Calculated properties

| Crystal | Theory | Energy difference ΔE with respect to the starting configuration [eV] |
|---|---|---|
| Si: silicon with 3 Ag and 1 H added, structure 93b381 | PBEsol | -0.42 |